First-principles data

ordered Cd₀.₅Zn₀.₅Te [C2, No. 5], In_Cd center (site 2 of 3), 1 in 9 / DFT (r2SCAN) (remark: doubtful) / substitution energy E_sub 1.15 eV
Mn₈La₂₁Si₇C₁₂ [Fm-3m, No. 225] / DFT (r2SCAN) (remark: metallic, and in good metals electrons carry most of the heat) / bulk modulus divided by modulus of rigidity 1.63 / P-wave velocity V_P 4.57 km s⁻¹ / transverse sound velocity 2.66 km s⁻¹ / average sound velocity 2.95 km s⁻¹ / Debye temperature 313 K / minimum lattice thermal conductivity 0.70 W/m-K
MgPtAuIn [F-43m] / DFT (r2SCAN) / calculated energy band gap 0.00 eV
InAlN2 [Pmc21], Si on Al's site, in equilibrium with the phases into which the crystal would decompose / r2SCAN with HSE06 band edges (remark: further charges may be stable) / charge-state +1 formation energy (E_F at the VB maximum) -1.94 eV / charge-state 0 formation energy (E_F at the VB maximum) 0.54 eV
scheelite-type HfGeO₄ / DFT (r2SCAN) / r2SCAN phonon thermal conductivity in the a direction at 300 K from Boltzmann transport theory 13.82 W/m-K / κ_L along b at 300 K (r2SCAN, phonon BTE) 13.82 W/m-K / lattice contribution to the c-axis thermal conductivity at 300 K from Boltzmann transport theory at the r2SCAN level 9.71 W/m-K / phonon mean free path at 50% cumulative lattice thermal conductivity at 300 K (BTE, r2SCAN) 56.9 nm / directionally averaged lattice thermal conductivity κ_l at 300 K for a monoisotopic composition (Peierls–Boltzmann equation, r2SCAN) 12.57 W/m-K / four-phonon (4ph) share of scattering among the phonons responsible for heat transport at 300 K from the Peierls–Boltzmann equation in r2SCAN 2.0 %
Zr₃SrN₄ [R-3m, No. 166] / DFT (r2SCAN) / ΔH_f -1.76 eV per atom
AgSc₅SeS₇ [R3m, No. 160] / DFT-PBEsol / ΔH_f -1.71 eV per atom
MnWB₂ [Amm2, No. 38] / DFT (r2SCAN) / average volume per atom 9.6 Å³/atom
beta-Ga₂O₃ [C2/m, No. 12], nearest-neighbor S_O–V_Ga pair / hybrid DFT (HSE06) (remark: S_O–v_Ga(+5) may not be converged; S_O–v_Ga can rearrange into a lower defect; shallow levels aren't counted) / most positive stable charge state 5 e
Sn₂Sr₃O₇ [I4/mmm, No. 139], (001) slab, O-terminated, with Sr beneath, from the bulk band edges / hybrid DFT (HSE06) / conduction band minimum below the vacuum level 1.54 eV
Mo₆SbS₈ [R-3, No. 148], (10-11) slab, Sb-terminated, with S beneath / DFT (r2SCAN) / WF 3.91 eV
CuRh₂Ta [Fm-3m, No. 225] / DFT (r2SCAN) / B_0 248 GPa
PtNi₂Ti₃ [P2/m, No. 10] / DFT (r2SCAN) / stiffness matrix element C11 283 GPa / stiffness matrix element C12 123 GPa / stiffness matrix element C13 128 GPa / stiffness matrix element C22 267 GPa / stiffness matrix element C23 132 GPa / stiffness matrix element C33 280 GPa
Mg8Al [I4/mmm] / DFT (r2SCAN) / aluminum 3p occupation number per atom 3.7 / centroid of the occupied Al 3p PDOS (E_F = 0) -2.47 eV
In₃Au₂AgY₃ [P-62m, No. 189] / DFT (r2SCAN) / λ_dip (reflectance) 510 nm / minimum reflectance of the dip 46 %
TbSmNBr₃ [C2/m, No. 12] / r2SCAN+rVV10 / hole mass along the b-axis 0.84 m_e